We ran r²SCAN on RhSi4 (P3121) and found that its mean Bader basin volume (Rh) is 18.5 Å³ and its mean Bader basin volume (Si) is 14.4 Å³. When triclinic LiYbFeF$_{6}$ (P$\bar{1}$) is calculated with r²SCAN+U, the mean Bader basin volume (Li) is 2.9 Å³, the mean Bader basin volume (Yb) is 12.9 Å³, the mean Bader basin volume (Fe) is 8.7 Å³ and the mean Bader basin volume (F) is 14.4 Å³. We ran r²SCAN on tetragonal Y$_{8}$Ge$_{5}$Bi (I$\bar{4}$) and found that its mean Bader basin volume (Y) is 17.4 Å³, its mean Bader basin volume (Ge) is 35.5 Å³ and its mean Bader basin volume (Bi) is 40.8 Å³. We ran r²SCAN on tetragonal VCr$_{2}$B$_{2}$ (P4/mbm) and found that its mean Bader basin volume (V) is 9.1 Å³, its mean Bader basin volume (Cr) is 9.3 Å³ and its mean Bader basin volume (B) is 8.9 Å³. When La2Ni3PdGe4 (P-4m2) is calculated with r²SCAN, the mean Bader basin volume (La) is 20.6 Å³, the mean Bader basin volume (Ni) is 14.8 Å³, the mean Bader basin volume (Pd) is 19.0 Å³ and the mean Bader basin volume (Ge) is 17.9 Å³. We ran r²SCAN on tetragonal Ca$_{3}$ZrRh$_{4}$ (P4/mmm) and found that its mean Bader basin volume (Ca) is 12.6 Å³, its mean Bader basin volume (Zr) is 13.2 Å³ and its mean Bader basin volume (Rh) is 25.4 Å³. When hexagonal MgTi$_{4}$InC$_{2}$ (P$\bar{6}$m2) is calculated with r²SCAN, the mean Bader basin volume (Mg) is 12.3 Å³, the mean Bader basin volume (Ti) is 13.7 Å³, the mean Bader basin volume (In) is 25.6 Å³ and the mean Bader basin volume (C) is 14.5 Å³. When tetragonal Rb$_{3}$CdBr$_{5}$ (I4/mcm) is calculated with r²SCAN+rVV10, the mean Bader basin volume (Rb) is 28.5 Å³, the mean Bader basin volume (Cd) is 20.5 Å³ and the mean Bader basin volume (Br) is 41.9 Å³. When monoclinic AgSeO₄ (#15) is calculated with r²SCAN, the mean Bader basin volume (Ag) is 18.4 Å³, the mean Bader basin volume (Se) is 8.2 Å³ and the mean Bader basin volume (O) is 16.4 Å³. When orthorhombic Sr$_{2}$CuNiN$_{2}$ (Pmmm) is calculated with r²SCAN, the mean Bader basin volume (Sr) is 17.7 Å³, the mean Bader basin volume (Cu) is 18.3 Å³, the mean Bader basin volume (Ni) is 19.0 Å³ and the mean Bader basin volume (N) is 14.4 Å³. When tetragonal Sr$_{2}$PdZn$_{4}$Si$_{3}$ (P$\bar{4}$m2) is calculated with r²SCAN, the mean Bader basin volume (Sr) is 18.1 Å³, the mean Bader basin volume (Pd) is 21.6 Å³, the mean Bader basin volume (Zn) is 16.0 Å³ and the mean Bader basin volume (Si) is 22.9 Å³. When Cr32N3 (P2/m) is calculated with r²SCAN, the mean Bader basin volume (Cr) is 12.7 Å³ and the mean Bader basin volume (N) is 9.1 Å³. We ran r²SCAN on orthorhombic La$_{3}$Ag$_{4}$Si$_{4}$ (Immm) and found that its mean Bader basin volume (La) is 22.0 Å³, its mean Bader basin volume (Ag) is 20.3 Å³ and its mean Bader basin volume (Si) is 22.3 Å³. We ran r²SCAN on hexagonal HfPdIn (P$\bar{6}$2c) and found that its mean Bader basin volume (Hf) is 15.2 Å³, its mean Bader basin volume (Pd) is 21.9 Å³ and its mean Bader basin volume (In) is 20.0 Å³. We ran r²SCAN on tetragonal SrLaRhO$_{4}$ (I4mm) and found that its mean Bader basin volume (Sr) is 16.5 Å³, its mean Bader basin volume (La) is 18.4 Å³, its mean Bader basin volume (Rh) is 11.1 Å³ and its mean Bader basin volume (O) is 12.8 Å³. When rhombohedral AgPF$_{6}$ (silver(I) hexafluorophosphate) (R$\bar{3}$m) is calculated with r²SCAN+rVV10, the mean Bader basin volume (Ag) is 17.9 Å³, the mean Bader basin volume (P) is 2.1 Å³ and the mean Bader basin volume (F) is 11.9 Å³. We ran r²SCAN on rhombohedral Ag$_{6}$TeF$_{12}$ (R$\bar{3}$) and found that its mean Bader basin volume (Ag) is 18.6 Å³, its mean Bader basin volume (Te) is 12.7 Å³ and its mean Bader basin volume (F) is 14.2 Å³. We ran r²SCAN on V2Co2Zn (P4/mbm) and found that its mean Bader basin volume (V) is 9.9 Å³, its mean Bader basin volume (Co) is 13.8 Å³ and its mean Bader basin volume (Zn) is 13.8 Å³. When monoclinic U$_{2}$As (P2$_{1}$/m) is calculated with r²SCAN, the mean Bader basin volume (U) is 21.3 Å³ and the mean Bader basin volume (As) is 23.1 Å³. We ran r²SCAN+rVV10 on tetragonal EuBr$_{2}$ (europous bromide) (P4/n) and found that its mean Bader basin volume (Eu) is 20.8 Å³ and its mean Bader basin volume (Br) is 35.1 Å³. When SrAs2 (P21/m) is calculated with r²SCAN+rVV10, the mean Bader basin volume (Sr) is 19.0 Å³ and the mean Bader basin volume (As) is 28.7 Å³. We ran r²SCAN on PdAuF6 (P21/c) and found that its mean Bader basin volume (Pd) is 10.7 Å³, its mean Bader basin volume (Au) is 18.1 Å³ and its mean Bader basin volume (F) is 13.8 Å³. We ran r²SCAN on hexagonal SmIrIn (P$\bar{6}$2m) and found that its mean Bader basin volume (Sm) is 18.2 Å³, its mean Bader basin volume (Ir) is 27.1 Å³ and its mean Bader basin volume (In) is 20.3 Å³. When La4Ni3Ge (Pmm2) is calculated with r²SCAN, the mean Bader basin volume (La) is 24.9 Å³, the mean Bader basin volume (Ni) is 20.8 Å³ and the mean Bader basin volume (Ge) is 26.8 Å³.